CeNiC2 (space group No. 38) by revPBE → unit cell volume 106.6 Å³, number of formula units Z 2